At the r2SCAN meta-GGA level, SnCuFeTi (F-43m, #216) shows a cell volume (16 atoms) of 236.6 Å³.
At the r2SCAN+rVV10 level, rhombohedral germanium telluride shows a cell volume (hexagonal axes, Z = 3) of 163.4 Å³.
According to MACE-MPA-0 (machine-learned potential), SnZnRhRu (F-43m, #216) has a cell volume (16 atoms) of 244.8 Å³.
At the r2SCAN meta-GGA level, Ga2Be2O5 (C2/c, #15) shows a cell volume (Z = 4) of 312.1 Å³ and a volume per atom of 8.670 Å³.